Calculated properties

CdAlBiTe in R3m was studied in HSE06 + spin-orbit coupling, where its hole mass in the heaviest direction equals 0.75 m_e, its hole density of states mass equals 0.13 m_e and its effective density of valence states at 300 K equals 1.2e+18 per cm³.